Simulation summary

[DFT (LDA)] Zr8ZnCdGa2 (P422): conventional cell volume = 234.9 Å³, number of formula units Z = 1
[DFT (r2SCAN)] Zr5In3S (P6_3/mcm): conventional cell volume = 385.6 Å³, number of atoms in the cell = 18
[DFT-PBEsol] BeHg3Te4 (P-43m): conventional cell volume = 247.1 Å³, number of formula units Z = 1
[PBE+D3] In3PAs2 (P3m1): conventional cell volume = 168.8 Å³, number of atoms in the cell = 6